Simulation summary

Compound & Symmetry & Case & Functional & Result \\
\hline
Br5 Cs2 Hf1 I1 & I4mm, tetragonal & uniaxial [110] strain of +2% & r2SCAN & minimum optical phonon frequency ω_min at the Γ point (imaginary modes negative) 20.20 cm^-1; relative permittivity εr (electronic contribution, averaged over directions) 3.203; orientationally averaged refractive index in the long-wavelength limit 1.790 \\
In1 N4 Sc2 Y1 & Cmmm, orthorhombic & - & HSE06 & minimum optical phonon frequency ω_min at the Γ point (imaginary modes negative) 129.7 cm^-1 \\